compound, space group, system, functional, result
Ba2LaSnSe5, Cmc21, -, hybrid DFT (HSE06), bandgap calculated with spin–orbit coupling (SOC) 0.00 eV
triclinic MgNiCo5O12 (magnesium nickel cobalt oxide), "P1, No. 1", -, r²SCAN+U+rVV10, hole effective mass at 9° from the a* axis 3.8 m_e; hole mass m_h at 10° off the b-axis 20 m_e
Ba3Ir2Zn7, I4/mmm, -, DFT (r2SCAN), bare intraband plasma frequency ħω_p 2.10 eV; smallest principal value of unscreened ħω_p 1.81 eV; lowest plasmon frequency 10.37 eV; solar-weighted absorptance of an optically thick sample 59 %; luminous transmittance of a 10 nm thick film 48 %; spectral width of the hyperbolic regime 0.00 eV
hexagonal Sr3(BO3)P, "P6_3/mmc, No. 194", electron transport, HSE06 + SOC, thermopower S with 1e+18 carriers/cm³ at 600 K -458 μV K⁻¹; thermopower S with 1e+19 carriers/cm³ at 600 K -268 μV K⁻¹; thermopower S with 1e+20 carriers/cm³ at 600 K -140 μV K⁻¹; thermopower S with 1e+21 carriers/cm³ at 600 K -104 μV K⁻¹
tetragonal AgHg2AlS4 (silver mercury aluminum sulfide), "I-42m, No. 121", -, DFT (r2SCAN), calculated density 5.86 g cm⁻³; energy relative to competing phases 22 meV per atom; atomization energy per atom 2.96 eV per atom
Ba2NiTe2F2, P-4m2, -, hybrid DFT (HSE06), max abs(m) in Ni atomic spheres 0.89 Bohr magnetons
Eu2AgTe4, P-4m2, -, r²SCAN+rVV10, volume 29.7 Å³/atom
monoclinic Al3In2P2Sb3, "Cm, No. 8", on the lattice of Al3In2As2Sb3, DFT-PBEsol, direction-averaged hole mass m_h (harmonic mean) 0.118 m_e
P-3m1 TiSe2(0001)/F-43m ZnTe(110) stack, -, -, r²SCAN+rVV10, d_min (film–substrate) 3.46 angstrom; interface dipole potential 0.259 eV
monoclinic Sr3Pt4Si2 (strontium platinum silicide), "C2/m, No. 12", -, DFT (r2SCAN), bare intraband plasma frequency ħω_p 3.21 eV; smallest principal value of unscreened ħω_p 1.19 eV; lowest plasmon frequency 13.32 eV; localised surface plasmon Q factor (−ε_1/ε_2) for 633 nm light 0.02; solar-weighted absorptance of an optically thick sample 47 %; luminous transmittance of a 10 nm thick film 40 %
cubic Sc2RuAu intermetallic, "Fm-3m, No. 225", on the lattice of Sc2RuPd, vdW-DF-C09, elastic constant C44 71.53 GPa; VRH Poisson's ratio 0.392; polycrystalline P-wave velocity 4.864 km/s; polycrystalline shear wave velocity 2.048 km/s; Debye temperature from elastic constants 270.8 K
tetragonal SrRh2P2 (strontium rhodium phosphide), "I4/mmm, No. 139", -, DFT (r2SCAN), intraband plasma frequency Ω_p 4.3 eV; Fermi-surface rms of the electron group velocity 0.49 ×10⁶ m/s; ħω_ln 16 meV; ħω̄_2 22 meV; λ⟨(ħω)²⟩ 290 meV²; median phonon energy weighted by α²F(ω)/ω 16 meV
AcMn3Ga4O12, Im-3, -, r²SCAN+U, E_above_hull 23 meV per atom; calculated density 6.91 g cm⁻³; formation energy with SOC -2.323 eV per atom
orthorhombic Ba2LaMnSe5 (barium lanthanum manganese selenide), "Cmc2_1, No. 36", -, hybrid DFT (HSE06), calculated direct band gap 0.77 eV
tetragonal CaYAg2 intermetallic, "P4/mmm, No. 123", -, DFT (r2SCAN), 4d-projected electron count per Y site in the occupied bands 2.3; mean energy of the filled yttrium 4d states measured from the Fermi level -1.85 eV; 4d-projected electron count per Ag site in the occupied bands 9.8; mean energy of the filled silver 4d states measured from the Fermi level -5.12 eV
GaTaO4, F-43m, -, DFT (r2SCAN), "lowest optical phonon frequency at Γ (imaginary shown as negative) 19.16 cm-1; relative permittivity ε_r (electronic contribution, averaged over directions) 2.248; direction-averaged n(0) 1.499; linear birefringence (e-ray index minus o-ray index) 0.000"